Simulation summary

## Sn2HfZrO6 (Fm-3m)
MACE-MPA-0 (machine-learned potential) results
unit cell volume: 577.8 Å³
number of atoms in the cell: 40

## BaSrSn3O8 (Cm)
LAK results
unit cell volume (Z = 2): 412.4 Å³
volume per atom: 15.86 Å³

## rutile vanadium(IV) oxide (P42/mnm)
PBEsol results
remark: doubtful
unit cell volume (Z = 2): 56.98 Å³

## B2 strontium monoselenide
MS-B86bl results
unit cell volume (2 atoms): 56.92 Å³

## LaNiSi2 (R3m)
SevenNet-0 (machine-learned potential) results
unit cell volume (hexagonal axes): 223.3 Å³
number of atoms in the cell: 12

## NpOSe (P4/nmm)
PBEsol results
unit cell volume (Z = 2): 99.90 Å³

## Ga2BiI (P-6m2)
optB88-vdW results
unit cell volume: 280.3 Å³
number of atoms in the cell: 8

## LaGe2NbO8 (I-4)
r2SCAN results
unit cell volume (Z = 2): 272.6 Å³
volume per atom: 11.36 Å³